We ran r2SCAN+rVV10 on rhombohedral MoNa6Br12 (space group R-3) and found that its calculated energy band gap is 0.9 eV.
We ran HSE06 on Li2MgHfSe4 (space group P2/m) and found that its calculated energy band gap is 1.5 eV.
We ran HSE06 on ZnInGeAs3 (space group Cm) (remark: doubtful) and found that its calculated energy band gap is 0.3 eV.
When orthorhombic CdAg2GeSeTe3 (space group Aem2) (Cm-type order, 42% pairs of dissimilar atoms) is calculated with r2SCAN (remark: doubtful: the gap is so narrow that the bands may be crossed or inverted), the calculated energy band gap is 0.0 eV.
When tetragonal Al2GaLuO6 (space group P4/mmm) is calculated with HISS, the calculated energy band gap is 0.0 eV.
We ran r2SCAN on tetragonal In2AsN (space group P4/mmm) (pressure: 4 GPa) and found that its calculated energy band gap is 0.0 eV.
When the (110) surface of Ga3As2Sb (space group Cmc21) (4.0 Å film) is calculated with HSE06, the calculated energy band gap is 2.4 eV.
We ran HSE06 on tetragonal Sn5Pt5Ta4 (space group I-4) and found that its calculated energy band gap is 1.4 eV.
We ran r2SCAN on orthorhombic InPt3O6 (space group Cmmm) and found that its calculated energy band gap is 0.0 eV.
We ran HSE06 on orthorhombic bismuth oxysulfide (space group Pnnm) (pressure: 1.5 GPa) (remark: doubtful: the cell's symmetry or starting geometry may have kept it from a lower structure) and found that its calculated energy band gap is 1.6 eV.
When Ca3PtAs2 (space group Pnma) is calculated with r2SCAN, the calculated energy band gap is 0.1 eV.
We ran r2SCAN+D3(BJ)-ATM+SOC on rhombohedral Ti2WZr2C5 (space group R-3m) (pressure: 16 GPa) and found that its calculated energy band gap is 0.0 eV.
When tetragonal InAlAgLiS4 (space group I-4) (shear strain of +2.25% between the [001] and [100] directions) is calculated with GW (G0W0 from HSE06), the calculated energy band gap is 3.6 eV.
When rhombohedral ZnNaSeH (space group R-3m) (+0.75% (11-20) biaxial strain) is calculated with HSE06, the calculated energy band gap is 3.3 eV.
When CsLiBe2I4Br2 (space group P1) is calculated with GW (G0W0 from r2SCAN), the calculated energy band gap is 6.4 eV.
When HfZr7C4N (space group R3m) is calculated with PBEsol, the calculated energy band gap is 0.0 eV.
When rock-salt barium polonide is calculated with HSE06, the calculated energy band gap is 2.1 eV.
We ran HISS on the (001) facet of orthorhombic Ni3CoFe (space group Cmcm) (6.9 Å thin film) and found that its calculated energy band gap is 0.0 eV.
We ran HSE06 on hexagonal Ga2Sb (space group P6_3/mmc) and found that its calculated energy band gap is 0.0 eV.
We ran PBEsol+U on TiGeO4 (space group Cmmm) and found that its calculated energy band gap is 1.5 eV.
We ran r2SCAN+rVV10 on monoclinic PdNiZr4Ge2Si2 (space group Cm) and found that its calculated energy band gap is 0.0 eV.
We ran HSE06 on hexagonal InCa6N5 (space group P6_3/mcm) and found that its calculated energy band gap is 1.5 eV.
We ran r2SCAN+rVV10 on monoclinic PuIn3Y2Te6 (space group C2/m) and found that its calculated energy band gap is 0.2 eV.
We ran PBEsol on tetragonal Al2Ni3PdTi2 (space group P-4m2) and found that its calculated energy band gap is 0.0 eV.
We ran HISS on Fe7Rh3PdNi3 (space group P4mm) (on the lattice of Fe7Co3PdNi3) and found that its calculated energy band gap is 0.0 eV.
We ran r2SCAN+D4 on trigonal BAl5N4P2 (space group P3m1) and found that its calculated energy band gap is 0.0 eV.
When hexagonal Au2Sr2PAs (space group P-6m2) is calculated with PBEsol, the calculated energy band gap is 0.0 eV.
When trigonal Mg2Pb4Se5Te (space group P-3m1) is calculated with WC, the calculated energy band gap is 0.3 eV.
When tetragonal Pt5Rh4Cr4 (space group I4/m) is calculated with r2SCAN, the calculated energy band gap is 0.0 eV.
We ran r2SCAN0 on alpha-magnesium hydride (space group P4_2/mnm) (based on the r2SCAN crystal structure) and found that its calculated energy band gap is 6.0 eV.
When Sc2GaVO6 (space group R3) is calculated with HSE06, the calculated energy band gap is 3.1 eV.
We ran HSE06 on the (010) facet of monoclinic SnZnPSb (space group Cc) (8.4 Å thin film) and found that its calculated energy band gap is 1.0 eV.